DFT results

Formula & Symmetry & Theory & Absorption cross section per unit volume of a small sphere in water from 400 to 700 nm [μm²/μm³] & Absorption cross section per unit volume of a small sphere in water from 700 to 1350 nm [μm²/μm³] \\
\hline
Zr$_{2}$TiAgO & P4/mmm & r²SCAN & 17 & 5.4 \\
MgRhSb & Pnma & r²SCAN & 17 & 7.3 \\
Ru$_{2}$Rh & C2/m & r²SCAN & 5.6 & 2.3 \\
Sr$_{2}$Ni$_{4}$Ga$_{3}$ & Cmce & r²SCAN & 22 & 5.6 \\
La2SiP4 & P21/m & r²SCAN & 8.1 & 5.8 \\
Mg2Ir2Si3 & C2/m & r²SCAN & 16 & 7.6 \\
Sc$_{4}$CuGaAl$_{2}$ & R$\bar{3}$m & r²SCAN & 15 & 3.9 \\
Pd$_{2}$AuZn & Fm$\bar{3}$m & r²SCAN & 21 & 5.0 \\
silver indium selenide & P3m1 & r²SCAN+rVV10 & 5.6 & 2.0 \\
Co$_{3}$Ni & R$\bar{3}$m & r²SCAN & 13 & 3.6 \\
ZrAgGaAl & Pmmm & r²SCAN & 14 & 6.9 \\
V4AlC2 & Cmcm & r²SCAN & 13 & 5.1 \\
InZr4N3 & P63/mmc & r²SCAN & 20 & 3.7 \\
Mg$_{4}$MnTa$_{3}$N$_{8}$ & R$\bar{3}$m & r²SCAN & 7.2 & 16 \\
Sc$_{3}$Ni$_{8}$Ge & R3m & r²SCAN & 14 & 3.9 \\
TaRh$_{3}$Al$_{2}$ & P4/mmm & r²SCAN & 16 & 5.7 \\
ordered TaGa$_{1.5}$Al$_{0.5}$ & C2/m & r²SCAN & 10 & 4.2 \\
Hg$_{2}$PaF$_{6}$ & P$\bar{3}$1m & r²SCAN & 2.2 & 25 \\
Ca$_{2}$LaAl & P4mm & r²SCAN & 32 & 5.3 \\
MgZn$_{2}$Ga$_{5}$ & Immm & r²SCAN & 5.6 & 1.6 \\
La$_{2}$RuPd & Amm2 & r²SCAN & 15 & 4.5 \\
BaZrPt & P4/nmm & r²SCAN & 19 & 7.1 \\
YIrGa$_{4}$Al & P4/mmm & r²SCAN & 16 & 5.4 \\
Y$_{3}$Pd$_{7}$Ag$_{2}$ & R$\bar{3}$m & r²SCAN & 18 & 4.6 \\
YSbTe & I4/mmm & r²SCAN+rVV10 & 14 & 7.8 \\
TiPdBi & I4/mmm & r²SCAN & 16 & 6.3 \\
VMoN$_{2}$ & P6$_{3}$/mmc & r²SCAN & 14 & 5.6 \\
Ba$_{2}$AuGa & P2$_{1}$/m & r²SCAN & 28 & 7.3 \\
Ti$_{2}$VCo & Fm$\bar{3}$m & r²SCAN & 8.3 & 4.1 \\
Ca$_{4}$RuZn & C2/c & r²SCAN & 36 & 5.8 \\
1T-lithium titanium disulfide & - & r²SCAN & 7.0 & 14 \\
Cu4AuZn8 & I4/mmm & r²SCAN & 8.8 & 2.5 \\